First-principles data

crystal	symmetry	method	remark	enthalpy of formation [eV/atom]
SnTaSTe3	P3m1, no. 156	r2SCAN+D3(BJ)	-	-0.34
Zr-Fe-Co compound Zr4FeCo	I422, no. 97	WC	doubtful: it includes the strain energy of another functional's geometry	-0.24
zircon-type YCrO4	-	MS2	-	-2.69
Rb2SiTe3O12	R-3m, no. 166	DFT (r2SCAN)	-	-1.60
titanium vanadium carbide (Ti5VC4)	C2/m, no. 12	DFT (r2SCAN)	-	-0.77
Ni-Cu-In-Bi compound Ni3CuInBi	P-6m2, no. 187	OFR2	doubtful: it includes the strain energy of another functional's geometry	0.17
Mn-Co-Pd compound Mn2CoPd	P4/mmm, no. 123	DFT (r2SCAN)	-	-0.31
Sr2CaP2	Pnma	LAK	-	-1.18
NiP3O9	P2_12_12_1, no. 19	r2SCAN+U	-	-2.07
yttrium bismuth titanium telluride (Y4BiTiTe4)	I4/m, no. 87	DFT (r2SCAN)	-	-1.26
Ti-Ta-Bi compound Ti4TaBi2	I4/mcm, no. 140	DFT (r2SCAN)	-	-0.08
lutetium bismuth potassium fluoride (LuBiK2F8)	P4/mmm, no. 123	DFT (r2SCAN)	doubtful: it includes the strain energy of another functional's geometry	-3.33